Simulation summary

Au1 Sb1 Te1 [C2/c], temperature: 600, bands: hse06, carriers: holes, doping: 19
functional: AMSET without the carriers' screening of phonons (r²SCAN's bands fitted to HSE06's, with spin-orbit coupling)
polar optical phonon scattering rate of holes in the pure crystal at 600 K: 12.7 per ps
AMSET thermopower at 600 K for 10¹⁹ cm⁻³ hole doping: 303 μV K⁻¹